DFT results

Ca2AlGaO5 in Cm was studied in HSE, where its cell volume equals 424.7 Å³ and its number of atoms in the cell equals 36.
SrB6 in Pm-3m was studied in HSE, where its unit cell volume equals 73.22 Å³ and its number of atoms in the cell equals 7.
Within r²SCAN, Er3GaS6 in Cmc21 is found to have a unit cell volume (Z = 4) of 888.0 Å³.
LaYO2 in R-3m was studied in GGA-PBEsol, where its cell volume V (hexagonal axes) equals 244.3 Å³, its number of formula units Z equals 3 and its volume per atom equals 20.36 Å³.
Within r²SCAN, LuSH in P-6m2 is found to have a volume of the unit cell (Z = 1) of 41.96 Å³ and a volume per atom of 13.99 Å³.
Within GGA-PBE, V5B2Si in I4/mcm is found to have a volume of the unit cell (32 atoms) of 359.7 Å³.
Within GGA-PBE, PbSiGe in Cm is found to have a volume of the unit cell of 337.5 Å³ and a number of atoms in the cell of 12.
Within GGA-PBEsol, CsCl-type YAl is found to have a unit cell volume of 45.32 Å³ and a number of formula units Z of 1.
Sr2Ca2Bi2S in I4/mmm was studied in r²SCAN, where its unit cell volume (Z = 2) equals 476.1 Å³.
K2O6BrCl in R3m was studied in GGA-PBEsol, where its cell volume (hexagonal axes, 30 atoms) equals 503.0 Å³.
Al2GaP3 in Immm was studied in PET-OMat-S (machine-learned potential), where its cell volume (Z = 2) equals 199.6 Å³ and its volume per atom equals 16.64 Å³.
Within r²SCAN, MnFe4SiB2 in I4/mcm is found to have a conventional cell volume (32 atoms) of 315.8 Å³.
Hf2AuZn16 in R3m was studied in r²SCAN, where its unit cell volume (hexagonal axes, Z = 3) equals 839.6 Å³.
Within HISS, NbWRuC3 in Amm2 is found to have a volume of the unit cell of 122.2 Å³ and a number of formula units Z of 2.
NaCu2LaP2 in P-3m1 was studied in GGA-PBEsol, where its unit-cell volume (6 atoms) equals 111.9 Å³ and its volume per atom equals 18.65 Å³.
Within GGA-PBEsol, ZrSnSe4 in I-4 is found to have a unit cell volume of 361.5 Å³ and a number of atoms in the cell of 12.